* PbZnSe2 (C2/m): GGA-PBEsol unit cell volume (Z = 4) 373.5 Å³
* triclinic C11H13N5O4S (P-1, triclinic): r²SCAN+rVV10 cell volume (Z = 2) 635.8 Å³
* rutile-type iridium dioxide: HSE06 hybrid DFT cell volume (Z = 2) 62.67 Å³
* 21R hexagonal perovskite Ba7Ca2Mn5O20: r2SCAN meta-GGA cell volume (hexagonal axes) 1504 Å³, number of atoms in the cell 102
* monoclinic C10H12Cl2N2 (P2_1/c, monoclinic): r²SCAN+rVV10 unit cell volume 513.8 Å³, number of atoms in the cell 52
* tetragonal PbTiO2Te (P4/mmm, tetragonal): r2SCAN meta-GGA volume of the conventional unit cell 92.87 Å³, number of formula units Z 1, volume per atom 18.57 Å³
* Zr3Ag (Imm2): r2SCAN meta-GGA unit cell volume (8 atoms) 173.2 Å³
* Cs2Co(SO4)2·6H2O Tutton's salt: r²SCAN+U conventional cell volume 726.0 Å³, number of formula units Z 2
* SrY2Se4 (P2/m): r2SCAN meta-GGA volume of the unit cell (Z = 1) 212.9 Å³
* L10 PtPd: DFT-LDA conventional cell volume 28.82 Å³, number of formula units Z 1
* hexagonal Mn3Pt3SbP2 (P-6, hexagonal): GGA-PBE volume of the unit cell (Z = 1) 143.6 Å³
* hexagonal LiNbTe2 (P6_3/mmc, hexagonal): DFT-LDA cell volume (8 atoms) 175.1 Å³
* hexagonal LaZnSi (P-6m2, hexagonal): PET-OMat-S (machine-learned potential) cell volume (Z = 1) 67.92 Å³
* NiZn5 (R32): r2SCAN meta-GGA volume of the conventional unit cell (hexagonal axes) 234.3 Å³, number of atoms in the cell 18, volume per atom 13.02 Å³
* orthorhombic PbSnS2 (Pmm2, orthorhombic): PET-OMAD-S (machine-learned potential) volume of the unit cell 99.39 Å³, number of formula units Z 1
* tetragonal Na2InBS4 (I-4, tetragonal): PET-OMAD-S (machine-learned potential) unit cell volume 339.3 Å³, number of formula units Z 2
* alpha-calcium silicon nitride: BEEF-vdW cell volume (Z = 16) 789.8 Å³
* rhombohedral potassium hexahydroxostannate (R32, rhombohedral): r²SCAN+rVV10 unit-cell volume (hexagonal axes, Z = 3) 475.2 Å³
* monoclinic RbAu3P6 (P2/m, monoclinic): r2SCAN meta-GGA unit cell volume (10 atoms) 236.8 Å³
* filled skutterudite CeFe4P12 (Im-3, cubic): vdW-DF2 unit-cell volume (34 atoms) 522.9 Å³
* tetragonal ThV2Ge2 (I4/mmm, tetragonal): r2SCAN meta-GGA cell volume V (10 atoms) 188.4 Å³
* cubic lutetium aluminum garnet (Ia-3d, cubic): r2SCAN meta-GGA unit cell volume (160 atoms) 1685 Å³
* triclinic Ge2SeS3 (P1, triclinic): GGA-PBEsol volume of the conventional unit cell 477.0 Å³, number of formula units Z 3
* β-cristobalite-type germania (I-42d, tetragonal): PBEsol+D3(BJ) unit cell volume (Z = 4) 186.0 Å³